We ran PET-OMAD-S (machine-learned potential) on VPd7 (space group No. 139) (+2% uniaxial strain along [110], other dimensions held) and found that its lowest q = 0 optical phonon frequency ν_opt (minus sign if imaginary) is 102.4 cm^-1.
We ran HSE06 on SrLaPt2Ga2 (space group No. 164) and found that its lowest q = 0 optical phonon frequency ν_opt (minus sign if imaginary) is 57.07 cm^-1.
When CdZn3Se4 (space group P-4m2) (-1.5% biaxial strain in the (110) plane) is calculated with CHGNet 0.3.0 (machine-learned potential), the lowest q = 0 optical phonon frequency ν_opt (minus sign if imaginary) is 22.57 cm^-1.
We ran PET-OMAD-S (machine-learned potential) on Ca2PtH4 (space group No. 139) and found that its lowest q = 0 optical phonon frequency ν_opt (minus sign if imaginary) is 121.5 cm^-1.